First-principles data

r2SCAN predicts that Zr6FeAl2 (P-62m) has a mean spins within spheres (Fe) of 1.46 μB.
r2SCAN gives Ti3Fe2In (P4/mmm) a mean spins within spheres (Fe) of 1.96 μB.